| crystal | space group | theory | remark | result |
|---|---|---|---|---|
| trigonal TlAgGeBr6 | P312 | SevenNet-l3i5 (machine-learned potential) | - | cell volume 309.5 Å³; number of formula units Z 1 |
| monoclinic Mo5W2 | C2/m | PBE | - | unit cell volume (Z = 2) 222.8 Å³ |
| SrGeTeSe6 | P312 | r2SCAN | - | unit cell volume 262.0 Å³; number of atoms in the cell 9; volume per atom 29.11 Å³ |
| trigonal BiMgBaH | P3m1 | PET-OMAD-S (machine-learned potential) | - | volume of the unit cell 104.1 Å³; number of formula units Z 1 |
| cubic Mn2SrBaO6 | Fm-3m | PBEsol | not the ground state | unit cell volume 451.0 Å³; number of formula units Z 4; volume per atom 11.28 Å³ |
| trigonal PbAl2CdHf8N5 | P3m1 | PBEsol | - | volume of the conventional unit cell 261.5 Å³; number of atoms in the cell 17 |
| orthorhombic Er2GeSi2 | Immm | r2SCAN | - | cell volume V (Z = 2) 199.9 Å³ |
| tetragonal W4Hf5 | I4/mmm | PBEsol | - | volume of the unit cell (18 atoms) 332.4 Å³ |